Calculations on a film of WC(11-20) [P-6m2] on As(0001) [R-3m] with r2SCAN+rVV10 yield an interface separation energy of 2.05 J/m^2, a shortest distance across the interface of 1.92 Å and an interfacial contact potential of 0.31 eV.
With r2SCAN+rVV10, we obtain for Pt(001) on B-ended ReB2(0001) (rhenium diboride structure) a work of interfacial separation per unit area of 3.57 J/m^2, an effective work of adhesion min(W_sep, 2γ_metal) of 3.57 J/m^2, an equilibrium wetting angle θeq of 65 deg and an interfacial distance of 0.75 Å.
With r2SCAN+rVV10, we obtain for a film of In(110) [I4/mmm] on RbI(100) [Fm-3m], coincidence cell 2 (remark: this method failed a lab check: work of separation) an interface separation energy of 0.308 J/m^2.
Calculations on a film of IrGe(001) [Pnma] on ZrGe2(010) [Cmcm] with r2SCAN+rVV10 yield an interface separation energy of 2.92 J/m^2, a shortest distance across the interface of 2.51 Å and an interfacial contact potential of 1.00 eV.
Calculations on a film of BaCO3(100) [Pnma] on Na2O(111) [Fm-3m] with r2SCAN+rVV10 yield an interface separation energy of 0.340 J/m^2, a shortest distance across the interface of 2.32 Å and an interfacial dipole shift of 0.429 eV.
With r2SCAN+rVV10, we obtain for a film of Ta3Al2C(100) [P4132] on PbTe(100) [Fm-3m] (remark: this method failed a lab check: work of separation) an interface separation energy of 1.69 J/m^2.
With r2SCAN+rVV10, we obtain for a film of AlInP2(112) [P-4m2] [zincblende (110)] on Li2S(110) [Fm-3m] an interface separation energy of 1.35 J/m^2, a shortest distance across the interface of 2.37 Å and an interfacial dipole shift of 1.35 eV.
Calculations on a film of V3Ge(100) [Pm-3n] on NdS(100) [Fm-3m] with r2SCAN+rVV10 yield an interface separation energy of 1.85 J/m^2, a shortest distance across the interface of 2.32 Å and an interfacial contact potential of 1.33 eV.
Calculations on a film of K2SnCl6(110) [Fm-3m] on NaCl(110) [Fm-3m] with r2SCAN+rVV10 yield an interface separation energy of 0.17 J/m^2, a shortest distance across the interface of 2.70 Å and an interfacial dipole shift of 0.56 eV.
With r2SCAN+rVV10, we obtain for a film of MgGeAs2(110) [I-42d] on AlAs(110) [F-43m] an interface separation work (W_sep) of 1.70 J/m^2, a minimum film–substrate interatomic distance of 2.41 Å and a potential step due to the interface dipole of -0.20 eV.
With r2SCAN+rVV10, we obtain for a film of MoS2(0001) [P63/mmc] on Ba2ZrS4(110) [I4/mmm] an interface separation energy of 0.22 J/m^2, a shortest distance across the interface of 3.01 Å and an interfacial dipole shift of 0.18 eV.
Calculations on a film of Xe(100) [Fm-3m] on RuTe2(100) [Pa-3] with r2SCAN+rVV10 yield an interface separation energy of 0.241 J/m^2, a shortest distance across the interface of 3.44 Å and an interfacial dipole shift of -0.705 eV.
Calculations on P63/mmc C(0001) on C2/c Bi2Ti4O11(100) with r2SCAN+rVV10 (remark: this method failed a lab check: work of separation) yield an interface separation energy of 0.194 J/m^2.
Calculations on a film of La2O3(110) [Ia-3] on CdS(110) [F-43m] with r2SCAN+rVV10 yield an interface separation energy of 1.16 J/m^2, a shortest distance across the interface of 2.17 Å and an interfacial dipole shift of -2.46 eV.
With r2SCAN+rVV10, we obtain for a film of La2O2Te(101) [I4/mmm] on Ba4As2O(101) [I4/mmm] an interface separation energy of 1.04 J/m^2, a shortest distance across the interface of 2.23 Å and an interfacial dipole shift of 0.10 eV.
Calculations on a film of TaO2(110) [P42/mnm] on VTc(111) [Pm-3m] with r2SCAN+rVV10 yield an interface separation energy of 2.77 J/m^2, a shortest distance across the interface of 1.97 Å and an interfacial contact potential of 0.253 eV.